According to r2SCAN+rVV10, PaRbSe4Tl2 [No. 10] has a theoretical minimum vertical gap between the valence and conduction bands of 0.97 eV and a bandgap calculated with spin–orbit coupling (SOC) of 0.45 eV.
At the r2SCAN meta-GGA level, Al3N6Sc2Y [No. 8] shows a m_h* (harmonic average over directions) of 0.470 mₑ.
According to r2SCAN meta-GGA, La3Mn2N6 [No. 139] has a heat of formation of -1.12 eV/atom.
According to r2SCAN meta-GGA, Mg12Sn7Sr2 [No. 147] has a heat of formation of -0.36 eV/atom.
At the r2SCAN meta-GGA level, ordered BaPd3Sn0.5Ge0.5 [No. 12] shows an interband ε_2 at 3 eV of 9.3 and an interband ε_2 at 5 eV of 4.4.
At the AMSET (on HSE06's bands) level, Cd4SnGe2SiAs8 [P1] shows an electron drift mobility in the photodiode of 6244.9 cm2/V·s and a μ_h (photodiode) of 516.2 cm2/V·s.
At the DFT (PBEsol) level, Zn substituting for Al in ScFe2Al4 [I4/mmm] (1 in 16) shows a ΔE_sub of 0.17 eV.
According to r2SCAN+rVV10, Ca4Ag3Bi8 [P-4m2] has a resistivity–mean free path product along the worst axis of 35.1 ×10⁻¹⁶ Ω m².
According to r2SCAN+rVV10, NbP2Se6 [No. 1] (remark: without LO-TO splitting) has a top zone-centre optical mode of 499 1/cm.
At the HSE06 hybrid DFT level, Ga5La3O14Zr [No. 150] shows a theoretical energy band gap of 5.59 eV.
At the r2SCAN+rVV10 level, ZnO (10-10)/MgTi2O5 (110) shows an interfacial work of separation of 1.74 J m⁻², a shortest distance across the interface of 2.02 Å and an interface dipole of -0.0229 eV.
According to r2SCAN+rVV10, Sb-121 Moessbauer spectrometry of BaCdSb2Yb [No. 36] has a ⟨δ⟩ relative to InSb of 1.03 mm/s.
According to r2SCAN meta-GGA, BIr2Zn [No. 63] has an EFG tensor eigenvalue V_zz for Zn of -0.72 ×10²¹ V/m², an asymmetry parameter of the electric field gradient at Zn of 0.08, an absolute value of eQV_zz/h at the zinc nucleus of 2.13 MHz and a highest zero-field quadrupole resonance frequency of the Zn nuclei of 0.638 MHz.
According to r2SCAN meta-GGA, BaMg2SiZn [No. 107] has a Ba-5d N(E_F) per eV per Ba atom of 0.59, a Zn-3d N(E_F) per eV per Zn atom of 0.005 and a Si-3p N(E_F) per eV per Si atom of 0.31.
According to r2SCAN meta-GGA, Ba3(BO3)2 [R-3c] has an energy above the hull (EAH) of 7 meV atom⁻¹, an E_coh per atom of 6.25 eV/atom and a crystal density of 4.98 g/cm^3.
According to r2SCAN meta-GGA, Au2BiGa [No. 166] has an interband ε_2 at 3 eV of 12 and an interband ε_2 at 5 eV of 4.0.